Calculated properties

TaNi3 in P21/m was studied in OFR2, where its volume of the conventional unit cell equals 190.2 Å³ and its number of formula units Z equals 4.
Within rev-vdW-DF2, rocksalt GeTe is found to have a volume of the conventional unit cell of 214.2 Å³ and a number of formula units Z of 4.
monoclinic BeGePAs in Cc was studied in r²SCAN, where its volume of the conventional unit cell equals 297.3 Å³, its number of formula units Z equals 4 and its volume per atom equals 18.58 Å³.
Within r²SCAN, TiGeO4 in Cmmm is found to have a volume of the conventional unit cell (12 atoms) of 119.4 Å³.
monoclinic La2C3N6 in C2/m was studied in HSE, where its volume of the conventional unit cell equals 329.8 Å³ and its number of atoms in the cell equals 22.
Within r2SCAN+D3(BJ), cubic SnAuSb in F-43m is found to have a volume of the conventional unit cell (12 atoms) of 308.1 Å³.
Within GGA-PBEsol, monoclinic PbIn2HgICl3 in Cm is found to have a volume of the conventional unit cell of 474.0 Å³ and a number of formula units Z of 2.
Within r2SCAN+rVV10, trigonal Au3RbSe2 in P-3m1 is found to have a volume of the conventional unit cell (Z = 1) of 167.2 Å³ and a volume per atom of 27.87 Å³.
monoclinic Al2Ga2InP3Sb2 in C2 was studied in HSE, where its volume of the conventional unit cell equals 985.3 Å³ and its number of formula units Z equals 4.
Within r2SCAN+D4, triclinic S4F5N3 in P1 is found to have a volume of the conventional unit cell of 202.9 Å³, a number of atoms in the cell of 12 and a volume per atom of 16.91 Å³.
orthorhombic ordered GeSe0.8Te0.2 in Immm was studied in r²SCAN, where its volume of the conventional unit cell equals 461.0 Å³ and its number of atoms in the cell equals 20.
Within r²SCAN, monoclinic Ga2In3NAs4 in Cm is found to have a volume of the conventional unit cell (Z = 2) of 463.2 Å³.